DFT results

formula  space group  theory  result
BiSbTe3  R3m  r2SCAN+D3(BJ)  unit cell volume (hexagonal axes, 15 atoms) 507.3 Å³; volume per atom 33.82 Å³
Ag2In2AuSb  R-3m  r²SCAN  unit cell volume (hexagonal axes) 426.6 Å³; number of atoms in the cell 18
CoC2N2S2  C2/m  LDA  unit cell volume 193.2 Å³; number of formula units Z 2
Ga5P2As2Sb  Imm2  PET-MAD-S 1.6 (machine-learned potential)  unit cell volume 457.0 Å³; number of formula units Z 2; volume per atom 22.85 Å³